Compound	Space group	Method	Result
tetragonal Sc$_{2}$RuRh intermetallic	P4/mmm	DFT (r2SCAN)	NN Sc–Ru separation 2.75 angstrom; NN Sc–Rh separation 2.79 angstrom
orthorhombic titanium vanadium germanide (Ti$_{2}$VGe$_{6}$)	C222	DFT (r2SCAN)	shortest Ge–Ge distance 2.62 angstrom; NN V–Ge separation 2.62 angstrom; NN Ti–Ge separation 2.64 angstrom